Calculated properties

CsRb₃Te₂ (P4̄m2); PBEsol+D3(BJ); unit cell volume 291.5 Å³; number of formula units Z 1
Cu₂ZnGeSe₂S₂ (C2); DFT-LDA; unit cell volume 307.2 Å³; number of formula units Z 2; volume per atom 19.20 Å³
SrRhP (P2₁/c); r2SCAN+rVV10; unit cell volume 254.6 Å³; number of formula units Z 4
WMoNi₆ (P6̄m2); MACE-MPA-0 (machine-learned potential); unit cell volume (8 atoms) 95.78 Å³
titanium monoaluminide (TiAl) (Cmcm); r2SCAN meta-GGA; unit cell volume (8 atoms) 130.7 Å³
LaRhTe (F4̄3m); DFT (PBEsol); unit cell volume 295.6 Å³; number of formula units Z 4; volume per atom 24.64 Å³
gallium monoselenide (GaSe) (Fm3̄m); rev-vdW-DF2; unit cell volume 167.0 Å³; number of formula units Z 4; volume per atom 20.87 Å³
RbKSe₃ (Cmc2₁); r2SCAN+rVV10; unit cell volume 627.0 Å³; number of atoms in the cell 20
hexagonal Sc₃In (P6₃/mmc); r2SCAN meta-GGA; unit cell volume (8 atoms) 185.1 Å³
Bi₂Ge₂Se₅ (P3̄m1); vdW-DF-cx; unit cell volume 229.0 Å³; number of formula units Z 1
Y₃AlO₆ (R3); SevenNet-0 (machine-learned potential); unit cell volume (hexagonal axes) 391.7 Å³; number of formula units Z 3
cubic perovskite RbFeF₃; PET-OMat-S (machine-learned potential) (remark: not the ground state); unit cell volume (5 atoms) 76.45 Å³
Co₃Ni₃Cu₁₀ (Cmmm); PET-OMat-S (machine-learned potential); unit cell volume (32 atoms) 366.2 Å³
TaNb₃C₄ (P6̄m2); PET-OMAD-S (machine-learned potential); unit cell volume 103.5 Å³; number of atoms in the cell 8
Cr₄ZnGaC₂ (P6̄m2); r2SCAN+rVV10; unit cell volume 89.60 Å³; number of formula units Z 1; volume per atom 11.20 Å³
lithium propanoate (C₃H₅LiO₂) (P2₁/c); r2SCAN+rVV10; unit cell volume 389.4 Å³; number of atoms in the cell 44
3C-metallic silver; SevenNet-l3i5 (machine-learned potential); unit cell volume 72.28 Å³; number of atoms in the cell 4; volume per atom 18.07 Å³
Bi4Sb2S3 (P-3m1); rVV10; unit cell volume (9 atoms) 267.0 Å³
WPdNi₄ (F4̄3m); r2SCAN meta-GGA; unit cell volume (24 atoms) 282.3 Å³
Hg₂Cd₄S₃Se₃ (P3m1); HSE06 hybrid DFT; unit cell volume (12 atoms) 329.1 Å³; volume per atom 27.42 Å³
Cs₂GeCl₃Br (I4mm); r2SCAN+D3(BJ); unit cell volume (14 atoms) 483.0 Å³
Hf₃Zr₃AuSb₂ (P6̄2m); PET-OMat-S (machine-learned potential); unit cell volume (9 atoms) 198.2 Å³
Cd₄SSe₃ (P4̄3m); MS0; unit cell volume 224.7 Å³; number of formula units Z 1
TmDyFe₄Ni₆ (Pmmm); DFT (PBE); unit cell volume 166.4 Å³; number of atoms in the cell 12; volume per atom 13.87 Å³
AuAlS₂ (R3m); DFT (PBE); unit cell volume (hexagonal axes, Z = 3) 276.7 Å³
CoNiSi₂ (Pmc2₁); DFT (PBEsol); unit cell volume (Z = 2) 92.68 Å³
LiNbO3-type lithium metatantalate; DFT (PBEsol); unit cell volume (hexagonal axes, Z = 6) 312.9 Å³
kesterite-type Cu₂ZnSiTe₄; r2SCAN meta-GGA; unit cell volume 425.3 Å³; number of atoms in the cell 16
AlSnTaO₆ (P321); r2SCAN+rVV10; unit cell volume 286.2 Å³; number of formula units Z 3
marcasite-type osmium diphosphide (Pnnm); revTPSS; unit cell volume (Z = 2) 87.24 Å³
CaHf₂Ni₉ (R3̄m); r2SCAN meta-GGA; unit cell volume (hexagonal axes) 477.0 Å³; number of atoms in the cell 36
La₃Mg₂Pd₃In (Amm2); r2SCAN meta-GGA; unit cell volume (Z = 2) 434.7 Å³